monoclinic CeSe₂S in P2₁/m, monoclinic, 600 K
functional: r2SCAN+rVV10
median mean free path of heat carriers: 7.2 nm
κ-weighted median phonon speed: 1.6 km/s
median heat-carrier lifetime: 4.4 ps

K2HgI3Br in Ama2
functional: r2SCAN+rVV10
K 3p orbital occupancy per atom: 6.0
potassium 3p band centre (filled states only, valence band top at zero): -12.47 eV
Hg 5d orbital occupancy per atom: 10
mercury 5d band centre (filled states only, valence band top at zero): -5.65 eV
I 5p orbital occupancy per atom: 5.6
iodine 5p band centre (filled states only, valence band top at zero): -0.92 eV

CsB9H14 in P-1, electrons
functional: r2SCAN + spin-orbit coupling
absolute Seebeck coefficient S(T = 600 K) at doping level N = 1e+18 cm⁻³: -731 μV/K
absolute Seebeck coefficient S(T = 600 K) at doping level N = 1e+19 cm⁻³: -533 μV/K
absolute Seebeck coefficient S(T = 600 K) at doping level N = 1e+20 cm⁻³: -334 μV/K
absolute Seebeck coefficient S(T = 600 K) at doping level N = 1e+21 cm⁻³: -134 μV/K

ordered Ga$_{0.5}$Al$_{0.5}$Te in P$\bar{6}$m2, no. 187, p-type carriers
functional: r2SCAN + spin-orbit coupling
remark: The undoped crystal's own electrons and holes change the coefficient by 10 μV/K or more up to 10¹⁸ per cm³ at 900 K, and the second set's often at heavier doping and lower temperature too. Those values hang on the gap, and on giving electrons and holes the same relaxation time. r2SCAN usually makes a gap too narrow. HSE06 gives these bands a gap of 1.10 eV
absolute Seebeck coefficient S(T = 900 K) at doping level N = 1e+18 cm⁻³: 314 μV/K
absolute Seebeck coefficient S(T = 900 K) at doping level N = 1e+19 cm⁻³: 331 μV/K
absolute Seebeck coefficient S(T = 900 K) at doping level N = 1e+20 cm⁻³: 150 μV/K